Simulation summary

At the PET-OMat-S (machine-learned potential) level, LiIn2BiS2 (I-4m2) shows a unit cell volume (Z = 2) of 340.9 Å³.
At the r²SCAN+rVV10 level, Cd(OH)2 (P-3m1) shows a volume of the conventional unit cell (5 atoms) of 48.50 Å³.
At the OFR2 level, the W-Mo-Pt compound WMoPt2 (Pmm2, orthorhombic) shows a unit cell volume of 60.19 Å³ and a number of formula units Z of 1.
At the PET-MAD-S 1.6 (machine-learned potential) level, the cesium sodium cadmium fluoride Cs2NaCdF6 (Fm-3m, cubic) shows a unit cell volume (40 atoms) of 704.6 Å³.
According to rev-vdW-DF2, cubic Li3Bi (Fm-3m) has a unit cell volume (16 atoms) of 307.6 Å³.
According to r2SCAN, the Li-Mg-Al compound Li6MgAl2 (R-3m, rhombohedral) has a unit cell volume (hexagonal axes, 27 atoms) of 465.5 Å³.
According to r2SCAN, the La-Ni-Zn-Ga compound La2Ni3ZnGa4 (P-4m2, tetragonal) has a unit-cell volume of 178.8 Å³, a number of formula units Z of 1 and a volume per atom of 17.88 Å³.
At the LDA level, zincblende mercury selenide (F-43m, cubic) shows a unit cell volume of 226.8 Å³ and a number of formula units Z of 4.
According to CHGNet 0.3.0 (machine-learned potential), the titanium niobium germanide TiNbGe4 (F222, orthorhombic) has a volume of the conventional unit cell of 393.2 Å³ and a number of formula units Z of 4.
At the r2SCAN level, the Ca-Ir-Cu compound Ca2Ir2Cu (Immm, orthorhombic) shows a volume of the conventional unit cell (Z = 2) of 200.7 Å³.
At the PET-OMat-S (machine-learned potential) level, the Mo-Cr compound Mo3Cr5 (P4/mmm, tetragonal) shows a unit cell volume (8 atoms) of 105.8 Å³ and a volume per atom of 13.22 Å³.
According to r2SCAN, the calcium scandium oxide Ca4Sc6O13 (I-43m, cubic) has a volume of the conventional unit cell (46 atoms) of 824.4 Å³ and a volume per atom of 17.92 Å³.